Sn2Ru2CeLa [P-6m2] by PET-OMat-S (machine-learned potential) → unit-cell volume 277.4 Å³, number of formula units Z 2
ZnPb2CdO4 [Imm2] by HSE06 (remark: doubtful: it relaxed to a cell whose proportions differ from the given one's by over 8%) → unit-cell volume 335.7 Å³, number of formula units Z 2
Nb2MgS4 [Pnnm] by PBEsol → unit cell volume (14 atoms) 246.4 Å³, volume per atom 17.60 Å³
Pd4Ti [I4/m] by HSE06 → cell volume 148.8 Å³, number of atoms in the cell 10, volume per atom 14.88 Å³
ZnO [F-43m] by PET-OMat-S+D3(BJ) (machine-learned potential) → cell volume (8 atoms) 97.00 Å³
Hg3PbSeTe3 [P4/mmm] by PET-OMAD-S (machine-learned potential) → cell volume 220.9 Å³, number of formula units Z 1
PbHfSrBaO6 [P42/mmc] by MACE-MPA-0 (machine-learned potential) → volume of the conventional unit cell 305.1 Å³, number of atoms in the cell 20, volume per atom 15.26 Å³
V2Ba2Te2O11 [P21/m] by r2SCAN → unit-cell volume (34 atoms) 554.5 Å³
HfTiO4 [P2/c] by SevenNet-0 (machine-learned potential) (remark: doubtful: the cells may differ in a second way, such as a distortion that only some of them made, so their differences needn't come from the stated change) → volume of the conventional unit cell (12 atoms) 136.6 Å³
IrBaRa2O6 [R-3] by r2SCAN → conventional cell volume (hexagonal axes) 521.7 Å³, number of formula units Z 3
RbCsH2 [P4/mmm] by PBEsol → volume of the unit cell 114.6 Å³, number of atoms in the cell 4
WAl4 [Cm] by optB88-vdW → cell volume (Z = 6) 487.5 Å³, volume per atom 16.25 Å³
MgSrGe [F-43m] by LDA → volume of the conventional unit cell (Z = 4) 325.1 Å³
B19′ TiNi by rev-vdW-DF2 → unit cell volume (4 atoms) 54.36 Å³
TiCl3 [Immm] by r2SCAN+rVV10 → unit cell volume (16 atoms) 415.2 Å³, volume per atom 25.95 Å³
Rh2FeHf3 [P4/mmm] by PBEsol → cell volume 97.81 Å³, number of formula units Z 1, volume per atom 16.30 Å³